Computed values

At the PET-MAD-S 1.6 (machine-learned potential) level, bcc K shows a cell volume V of 150.8 Å³, a number of atoms in the cell of 2 and a volume per atom of 75.40 Å³.
According to r2SCAN+rVV10, Rb2CaCdBr6 [Fm-3m, No. 225] has a cell volume V of 1363 Å³, a number of atoms in the cell of 40 and a volume per atom of 34.08 Å³.
At the r2SCAN+rVV10 level, Na2BaHgTe2 [P-3m1, No. 164] shows a cell volume V (Z = 1) of 191.0 Å³.
At the DFT (r2SCAN) level, UHfC2 [R-3m, No. 166] shows a cell volume V (hexagonal axes, 12 atoms) of 167.4 Å³.
At the PBE+D3(BJ) level, CdSnPSb [R3m] shows a cell volume V (hexagonal axes, Z = 3) of 356.0 Å³ and a volume per atom of 29.67 Å³.
According to DFT (r2SCAN), Ba15Sc16Ir4O45 [P1, No. 1] has a cell volume V (Z = 1) of 1132 Å³.
At the DFT (r2SCAN) level, Nb3B2 [P4/mbm] shows a cell volume V (Z = 2) of 127.0 Å³ and a volume per atom of 12.70 Å³.
At the B1WC level, Na3IF2 [P-3m1, No. 164] shows a cell volume V (6 atoms) of 111.4 Å³.